Formula; Symmetry; Theory; Remark; Result
cubic TiTaMoAl; F-43m; DFT (r2SCAN); -; "wavenumber of the lowest-lying optical phonon at the Brillouin zone centre (negative if imaginary) 165.4 cm-1; direction-averaged CLTE at 300 K 6.527 ×10⁻⁶ K⁻¹; average Grüneisen parameter at 300 K 1.518; C_p(300 K) 92.88 J/(mol K); entropy at 298.15 K 114.92 J/(mol K)"
SrPd2Ga3; Cmcm; DFT (r2SCAN); -; "energy above the convex hull 28 meV per atom; atomization energy per atom 3.77 eV atom⁻¹; DOS at E_F 0.43 per eV per atom; unenhanced Sommerfeld coefficient γ 6.12 mJ/(mol K²); ρ 7.35 g/cm3"
tetragonal CuAl3As2Se2; P-4m2; DFT (r2SCAN); -; "direction-averaged CLTE at 300 K 6.375 ×10⁻⁶ K⁻¹; average Grüneisen parameter at 300 K 0.843; C_p(300 K) 180.48 J/(mol K); entropy at 298.15 K 239.04 J/(mol K)"
trigonal CoNi2Al3; P-3m1; PBEsol+DMFT; -; electronic specific-heat coefficient γ 12.924 mJ/(mol K²)
cubic ZnFe3S4; P-43m; PBEsol+DMFT; not the ground state; electronic specific-heat coefficient γ 47.000 mJ/(mol K²)
monoclinic LaNi2Sn2; P21/m; DFT (r2SCAN); -; "energy above the convex hull 0.0 meV per atom; atomization energy per atom 4.53 eV atom⁻¹; DOS at E_F 0.61 per eV per atom; unenhanced Sommerfeld coefficient γ 7.25 mJ/(mol K²); ρ 8.08 g/cm3; E_form (SOC) -0.578 eV atom⁻¹"
tetragonal Ta4Fe4Si7; I4/mmm; DFT (r2SCAN); -; "energy above the convex hull 0.0 meV per atom; atomization energy per atom 6.02 eV atom⁻¹; DOS at E_F 0.45 per eV per atom; unenhanced Sommerfeld coefficient γ 15.8 mJ/(mol K²); ρ 9.69 g/cm3; E_form (SOC) -0.474 eV atom⁻¹"
amorphous Hf23.1Si14.1O39.6N23.2; -; r²SCAN+rVV10; a learned potential made the glass; "lattice vibrational entropy at 300 K 2.12 k_B per atom; phonon zero-point energy 82.6 meV per atom"
hexagonal V2RhC; P63/mmc; r²SCAN+DMFT at 600 K with a fixed double counting; -; "magnetic-ion contribution to the states at the poorer edge of the DMFT gap (0 if there is no gap or a wide band sets it) 0.00 %; electronic heat capacity coefficient by DMFT 8.64 mJ/(mol K²)"
hexagonal Hf3Nb2Sn3; P63/mcm; DFT (r2SCAN); -; "energy above the convex hull 0.0 meV per atom; atomization energy per atom 5.60 eV atom⁻¹; DOS at E_F 0.66 per eV per atom; unenhanced Sommerfeld coefficient γ 12.40 mJ/(mol K²); ρ 10.74 g/cm3; E_form (SOC) -0.389 eV atom⁻¹"
tetragonal GdRu2Si2; I4/mmm; DFT (r2SCAN); -; "energy above the convex hull 0.0 meV per atom; atomization energy per atom 6.13 eV atom⁻¹; DOS at E_F 0.46 per eV per atom; unenhanced Sommerfeld coefficient γ 5.40 mJ/(mol K²); ρ 8.25 g/cm3"
monoclinic Cu2SiS3; Cc; DFT (r2SCAN); -; "phonon contribution to the entropy (T = 50 K) 17.4 J/(mol K); phonon contribution to the entropy (T = 100 K) 53.4 J/(mol K); phonon contribution to the entropy (T = 200 K) 118.2 J/(mol K); phonon contribution to the entropy (T = 298 K) 167.4 J/(mol K); phonon contribution to the entropy (T = 600 K) 264.0 J/(mol K); phonon contribution to the entropy (T = 1000 K) 339.0 J/(mol K)"